[r2SCAN+rVV10] Bi₂O₂(BO₃) (Cmc2₁): magnetic moment per atom = 0.0 μ_B/atom
[r2SCAN+rVV10] orthorhombic Ba₂ZnBi₂(010)/tetragonal copper indium sulfide (101) interface: ideal work of separation = 0.917 J m-2, shortest nearest-neighbor distance across the interface = 2.63 Å, interface dipole potential step ΔV = -2.39 eV
[r2SCAN] K₃TeF₇ (Cm): me* at 6° from c = 1.2 m_0, electron effective mass along [010] = 3.4 m_0, me* (6° from a*) = 7.0 m_0
[r2SCAN] Li₄SrBi₂ (R3̄m), T = 300 K: lattice thermal conductivity = 2.3 W/(m K), phonon thermal conductivity of the isotopically pure crystal = 2.3 W/(m K), polycrystalline lattice thermal conductivity (100 nm grain size) = 1.6 W/(m K), lattice component of thermal diffusivity = 1.5 mm²/s, constant-volume heat capacity = 1.54 MJ/(m³ K), anharmonic phonon line width in % of frequency (heat-capacity-weighted average) = 3.2
[r2SCAN] Co₂PdPt₃ (P3̄m1): magnitude of the spin contribution to the cobalt magnetic moment in the presence of SOC = 2.18 μ_B, magnitude of the spin contribution to the palladium magnetic moment in the presence of SOC = 0.17 μ_B, magnitude of the spin contribution to the platinum magnetic moment in the presence of SOC = 0.23 μ_B
[r2SCAN+U] Cs4KPu3Cl12 (Im-3m): magnetic moment per atom = 0.8 μ_B/atom
[r2SCAN+rVV10] P6/mmm YGa2(10-11) on Pnna BiNbO4(010) (remark: this method failed a lab check: work of separation): ideal work of separation = 2.39 J m-2
[r2SCAN+rVV10] cubic PrMg₂(111)/cubic gold(111) interface: ideal work of separation = 2.82 J m-2, shortest nearest-neighbor distance across the interface = 2.61 Å, work function of the film minus that of the substrate = -1.34 eV
[r2SCAN] SrZnOTe (Cmc21): principal component of the electric field gradient at the tellurium site = -16.8 ×10²¹ V/m², asymmetry parameter η of the Te EFG tensor = 0.28
[r2SCAN+rVV10] hexagonal lanthanum trichloride, non-spin-polarized: ΔHf = -2.9 eV atom⁻¹ [experiment: LaCl3 (hexagonal, P63/m): formation enthalpy = -1073.2 kJ/mol]
[r2SCAN] Mn₃FeAs₄ (P2/m): magnetic moment at the Fe site = 2.67 μ_B
[r2SCAN+rVV10] Ba₂UPuS₆ (P2₁/c): electron effective mass = 2.60 m_0
[r2SCAN+rVV10] monoclinic lanthanum tantalate (100)/cubic potassium hydride (110) interface: ideal work of separation = 1.14 J m-2, shortest nearest-neighbor distance across the interface = 2.32 Å, interface dipole potential step ΔV = 0.87 eV
[r2SCAN] Ca₂PdPt₃Ga₄ (P4̄m2): unscreened Drude plasma energy = 4.18 eV, lowest principal unscreened plasma frequency = 3.53 eV, first (lowest) plasmon energy = 13.77 eV, plasmonic quality factor −ε1/ε2 at 633 nm = 0.95, total solar absorptance of an opaque surface = 31 %, visible light transmittance of a 10 nm film = 33 %
[r2SCAN+rVV10] glassy TiAlGeOx (Ti:Al:Ge = 56:30:14) (remark: a learned potential made the glass): density = 3.851 g cm⁻³, E = 118.042 GPa, mean cationic coordination number ⟨CN⟩ = 5.140, average bond length = 1.895 Å, formation energy = -3.032 eV atom⁻¹
[r2SCAN] Ir₇Ga (Fm3̄m): density of states at the Fermi level with spin-orbit coupling = 0.76 per eV per atom
[r2SCAN+U] BaTm₂CoO₅ (Pnma), (100) slab, outermost layer 2 O, subsurface Tm: surface relaxation Δz of the outer O atoms (relative to the slab center, outward positive) = -0.12 Å
[PBE0] hexagonal La2O3 (P-3m1), Y on La's site: charge-state transition level (+/0) referenced to the VBM = 0.80 eV
[r2SCAN] SrNi₂Ge (P6₃/mmc): per-atom electron population of the occupied Ni(3d) states = 9.0, occupied Ni 3d band centre relative to EF = -1.86 eV, per-atom electron population of the occupied Ge(4s) states = 1.5, occupied Ge 4s band centre relative to EF = -9.42 eV, per-atom electron population of the occupied Ge(4p) states = 3.6, occupied Ge 4p band centre relative to EF = -3.45 eV
[r2SCAN] SmAsSe (P4/nmm): C_abs/V of a small sphere in water (400–700 nm) = 24 μm²/μm³, C_abs/V of a small sphere in water (700–1350 nm) = 4.0 μm²/μm³
[r2SCAN] PbUV2O9 (P21/c): average volume of lead atoms by Bader partitioning = 22.0 Å³, average volume of uranium atoms by Bader partitioning = 14.7 Å³, average volume of vanadium atoms by Bader partitioning = 7.5 Å³, average volume of oxygen atoms by Bader partitioning = 16.1 Å³
[HISS] SrMgPd₂Zn₂ (P3̄m1) (remark: without LO-TO splitting): highest phonon wavenumber at q = 0 (without LO–TO splitting) = 241 cm^-1
[r2SCAN] Mg₄AuGa (R3̄m): imaginary part of the interband dielectric function at 0.5 eV = 96, imaginary part of the interband dielectric function at 0.75 eV = 57, imaginary part of the interband dielectric function at 1 eV = 38, imaginary part of the interband dielectric function at 1.25 eV = 21, imaginary part of the interband dielectric function at 1.5 eV = 14, imaginary part of the interband dielectric function at 2 eV = 5.9
[r2SCAN + spin-orbit coupling] double perovskite Ba₂ScTaO₆ (Fm3̄m), electrons: thermoelectric power at 900 K and a carrier density of 1e+18 cm⁻³ = -728 μV K⁻¹, thermoelectric power at 900 K and a carrier density of 1e+19 cm⁻³ = -530 μV K⁻¹, thermoelectric power at 900 K and a carrier density of 1e+20 cm⁻³ = -335 μV K⁻¹, thermoelectric power at 900 K and a carrier density of 1e+21 cm⁻³ = -160 μV K⁻¹
[r2SCAN+rVV10 shifted to the HSE06 gap] CsSm2CuSe4 (Cmcm): long-wavelength refractive index = 2.53, high-frequency dielectric constant = 6.41, index of refraction at 589 nm = 2.75, birefringence in the long-wavelength limit = 0.128, birefringence Δn at 589 nm = 0.215, direct-transition absorption onset at α = 1 × 10⁴ cm⁻¹ = 2.08 eV
[r2SCAN] Zr₄AgZn₃ (P4/mmm): G = 24.9 GPa, E = 69.7 GPa, Poisson ratio = 0.40, density = 7.36 g cm⁻³, B = 113 GPa, elastic anisotropy (universal index) = 6.2
[HSE06] sphalerite-type cadmium(II) telluride, hydrogen interstitial (remark: shallow levels aren't counted): highest stable charge state = 1 e, min. stable charge state = -1 e
[r2SCAN] MnRh (Pm3̄m): G = 66 GPa, E = 175 GPa
[r2SCAN+rVV10 with HSE06 band edges] baddeleyite-type hafnium oxide (001)–platinum(111) interface: n-type Schottky barrier height = 2.38 eV [experiment: Pt on HfO2: Schottky barrier for electrons = 3.3 eV (film, from band gap minus valence band offset, XPS)]
[PET-OMat-S (machine-learned potential)] La₄ScGa₃O₁₂ (P1̄): Voigt–Reuss–Hill shear modulus = 75.49 GPa, VRH Young's modulus = 194.8 GPa, νH = 0.290, longitudinal sound velocity vl (polycrystalline) = 6.221 km/s, transverse elastic wave velocity in the polycrystal = 3.383 km/s, θD^el = 482.7 K
[r2SCAN] Cs₂AuRhF₆ (Fm3̄m), cell parameters taken from Cs₂AgRhF₆: calculated smallest direct gap = 1.228 eV
[r2SCAN] ZrIrPtIn (I4̄m2): product of resistivity and electron mean free path along the least favourable axis = 79.4 ×10⁻¹⁶ Ω m²